ThHg3 (P63/mmc)
functional: r²SCAN
plasma frequency: 4.01 eV
rms Fermi velocity: 5.53 ×10⁵ m/s
resistivity times mean free path: 18.1 ×10⁻¹⁶ Ω m²
lowest plasma frequency: 4.00 eV
highest plasma frequency: 4.02 eV
resistivity times mean free path along best axis: 18.1 ×10⁻¹⁶ Ω m²

LaScPd₂Si₂ (P-3m1)
functional: r²SCAN
plasma frequency: 4.16 eV
rms Fermi velocity: 5.93 ×10⁵ m/s
resistivity times mean free path: 17.5 ×10⁻¹⁶ Ω m²
lowest plasma frequency: 3.76 eV
highest plasma frequency: 4.34 eV
resistivity times mean free path along best axis: 16.9 ×10⁻¹⁶ Ω m²